r2SCAN+rVV10 run on Hg4 S6 Si1 in Cc finished: cell volume = 1022 Å³, number of atoms in the cell = 44, volume per atom = 23.22 Å³